Ag2CdSiS3Te (P1) | PBEsol | volume of the conventional unit cell: 188.2 Å³ | number of formula units Z: 1
Li3Cr3TiO8 (R-3m) | r2SCAN | volume of the conventional unit cell (hexagonal axes, 45 atoms): 425.2 Å³
Li$_3$Ca$_2$MgAs$_3$ (R3m) | r2SCAN+rVV10 | volume of the conventional unit cell (hexagonal axes): 541.4 Å³ | number of atoms in the cell: 27
Ta$_4$Mo$_3$ (R$\bar{3}$m) | PBEsol | unit cell volume (hexagonal axes, Z = 3): 346.4 Å³
AuAg (R$\bar{3}$m) | EAM (force field) | unit cell volume (hexagonal axes): 100.6 Å³ | number of atoms in the cell: 6
ScTi$_5$Ga$_3$ (P6$_3$/mcm) | r2SCAN | volume of the conventional unit cell: 302.0 Å³ | number of formula units Z: 2
β-Li$_3$AsO$_4$ | r2SCAN | unit cell volume (Z = 2): 165.8 Å³
cubic Cs$_2$AgSbCl$_6$ | r2SCAN+rVV10 | conventional cell volume (Z = 4): 1196 Å³
Cs2NaAl3F12 (R-3m) | r2SCAN0 | unit-cell volume (hexagonal axes, Z = 3): 765.7 Å³
Na4Co3F12 (P-1) | r2SCAN+U | volume of the conventional unit cell (Z = 1): 229.9 Å³
KFe3(SO4)2(OH)6 (R-3m) | r2SCAN+U | cell volume (hexagonal axes): 799.5 Å³ | number of atoms in the cell: 78
MgZn$_4$CdSe$_6$ (C2) | MACE-MPA-0 (machine-learned potential) | unit-cell volume: 606.5 Å³ | number of atoms in the cell: 24
Ag$_4$Cu$_3$ (I4/mmm) | HSE06 | unit-cell volume (14 atoms): 214.3 Å³
Ba2NiZn (R3m) | vdW-DF3-opt2 | volume of the conventional unit cell (hexagonal axes, Z = 3): 403.9 Å³
Ba3GaO (Pm-3m) | PBEsol | cell volume: 152.7 Å³ | number of atoms in the cell: 5
YInAl$_2$O$_6$ (Imm2) | PBEsol | unit-cell volume: 202.3 Å³ | number of formula units Z: 2
NaAgCo2O4 (C2/m) | PET-MAD-S 1.6 (machine-learned potential) | cell volume V (Z = 2): 158.4 Å³
ScB$_5$N$_6$ (P$\bar{6}$2m) | PBE+D3(BJ) | volume of the unit cell: 113.3 Å³ | number of atoms in the cell: 12
α-CsCl (Pm$\bar{3}$m) | PET-MAD-S 1.6 (machine-learned potential) | unit-cell volume (2 atoms): 70.91 Å³
Nb$_2$TeS$_2$ (Cm) | PBEsol | cell volume V (20 atoms): 406.8 Å³ | volume per atom: 20.34 Å³
NaMn$_4$HO$_4$ (I$\bar{4}$) | r2SCAN | cell volume (20 atoms): 250.8 Å³
La3Ir4 (R-3) | r2SCAN | unit cell volume (hexagonal axes): 967.3 Å³ | number of formula units Z: 6
Na$_2$AlBSe$_4$ (I$\bar{4}$) | SevenNet-l3i5 (machine-learned potential) | cell volume (16 atoms): 384.6 Å³ | volume per atom: 24.04 Å³
SnSiO4 (P63) | SevenNet-0 (machine-learned potential) | volume of the unit cell: 241.4 Å³ | number of atoms in the cell: 12 | volume per atom: 20.12 Å³
Al2NP (P3m1) | PBE+D3(BJ) | volume of the conventional unit cell (Z = 2): 119.0 Å³
Cd$_2$TeSe (I$\bar{4}$2d) | HSE06 | volume of the conventional unit cell: 511.8 Å³ | number of atoms in the cell: 16
L10 NiFe | MACE-MPA-0 (machine-learned potential) | unit-cell volume: 22.77 Å³ | number of formula units Z: 1
L12 TiAl$_3$ (Pm$\bar{3}$m) | r2SCAN+SOC | unit-cell volume (4 atoms): 61.82 Å³ | volume per atom: 15.45 Å³
YbClF (P4/nmm) | r2SCAN | unit cell volume (Z = 2): 103.0 Å³ | volume per atom: 17.16 Å³
VPtGe (P2$_1$/m) | BEEF-vdW | unit cell volume (6 atoms): 89.53 Å³
Cd5SSe4 (I-4) | r2SCAN | conventional cell volume: 562.3 Å³ | number of atoms in the cell: 20
Ti3Cu (Pm-3n) | PBEsol | conventional cell volume (Z = 2): 119.5 Å³